First-principles data

crystal & symmetry & functional & conduction band edge spin splitting (HSE06+G0W0 with SOC) [eV] & fundamental gap from one-shot GW on top of HSE06 including spin–orbit effects [eV] & energy of the lowest unoccupied d state above the CBM (G0W0 on HSE06, with SOC) [eV] \\
\hline
SrMnF$_5$ & C2/c, no. 15 & spin-polarised G₀W₀@HSE06 (with r2SCAN+U's spin-orbit coupling added) & 0.00 & 6.57 & 0.00 \\